Computed values

Task: estimate the DFT-LDA result for MoSnS2Se2 (Pm).
Answer: average DOS within approximately ±0.2 eV of the Fermi level 0.351 states/eV per atom

Task: estimate the GGA-PBEsol result for gold silver indium antimonide (Au2Ag8InSb) (C2/m).
Answer: max. Γ phonon freq. (computed cell) 163.4 1/cm

Q: What does r²SCAN give for cesium sodium carbide (CsNaC2) (Pbcm)?
A: The bulk modulus B_0 is 23 GPa.

Q: What does r²SCAN give for intermetallic MnRhPt2 (P4/mmm)?
A: The average QTAIM atomic volume of Mn is 9.6 Å3, the average QTAIM atomic volume of Rh is 14.7 Å3 and the average QTAIM atomic volume of Pt is 16.9 Å3.

Task: estimate the r²SCAN result for bismuth niobium oxide (Bi4Nb2O11) (P-1).
Answer: formation energy from the elements -2.01 eV atom⁻¹

Task: estimate the LAK result for intermetallic MgMnRh2 (Fm-3m) (remark: not the ground state).
Answer: net spin moment 1.12 μ_B/atom

Q: What does PET-OMAD-S+D3(BJ) (machine-learned potential) give for cubic TiS2 (Fd-3m) (+2% biaxial strain in the (110) plane, other dimensions held)?
A: The ΔE vs. the undeformed cell is 5.617 meV/atom and the average in-plane normal stress (+ tensile, − compressive) is 2.513 GPa.

Task: estimate the r²SCAN result for intermetallic Ba2Pd2Sn (Immm).
Answer: average QTAIM atomic volume of Ba 27.8 Å3, average QTAIM atomic volume of Pd 26.5 Å3 and average QTAIM atomic volume of Sn 32.3 Å3

Task: estimate the r2SCAN+rVV10 result for La3SiTe2 (Fddd).
Answer: ω_p 2.95 eV, v_F,rms 5.40 ×10⁵ m/s, figure of merit ρ_0λ 31.6 ×10⁻¹⁶ Ω m², ħω_p,min 2.85 eV, Drude plasma energy (maximum over directions) 3.06 eV and resistivity scaling figure of merit ρλ for the best axis 29.1 ×10⁻¹⁶ Ω m²

Task: estimate the r²SCAN result for PbReO4I (Pmn21).
Answer: V_zz(I) 15.2 ×10²¹ V/m², asymmetry parameter of the electric field gradient at I 0.83, unsigned quadrupole coupling constant (QCC) of I 253 MHz and highest NQR transition frequency for I 68.7 MHz

Task: estimate the r2SCAN+rVV10 with HSE06 band edges result for trigonal Te(10-10) with a tetragonal FePd(100) overlayer (remark: this method failed a lab check: a barrier's change between two metals on one substrate).
Answer: electron Schottky barrier 0.33 eV and hole Schottky barrier 0.08 eV

Q: What does r²SCAN give for scandium zirconium nitride (ScZr3N) (P21/c)?
A: The V_zz(Sc) is -1.06 ×10²¹ V/m², the asymmetry parameter of the electric field gradient at Sc is 0.94, the unsigned quadrupole coupling constant (QCC) of Sc is 5.66 MHz, the highest NQR transition frequency for Sc is 1.10 MHz, the V_zz(N) is 0.54 ×10²¹ V/m² and the asymmetry parameter of the electric field gradient at N is 0.22.

Q: What does r2SCAN+U give for LaCrTeO6 (P-31c) (at 600 K)?
A: The a-axis lattice thermal conductivity is 4.4 W/mK, the b-direction phonon thermal conductivity k_ph is 4.4 W/mK and the phonon thermal conductivity parallel to c is 3.1 W/mK.

Q: What does r²SCAN give for RhCuZn6 (Pmm2)?
A: The d_NN(Cu–Zn) is 2.58 Å, the shortest Zn–Zn distance is 2.60 Å and the d_NN(Rh–Zn) is 2.62 Å.

Q: What does GGA-PBEsol give for intermetallic CoPt2Al4 (R-3m) (+1.2% biaxial strain in the (0001) plane)?
A: The cell volume per atom is 14.7 Å^3/atom.

Task: estimate the r2SCAN shifted to the HSE06 gap result for lithium magnesium palladium fluoride (LiMgPdF6) (P42nm).
Answer: long-wavelength index of refraction 1.63, high-frequency dielectric constant ε_∞ 2.65, index of refraction at 589 nm 1.66, birefringence Δn at long wavelengths 0.041, double refraction for 589 nm light 0.049 and optical absorption edge at 1 μm⁻¹ (direct transitions only) 4.03 eV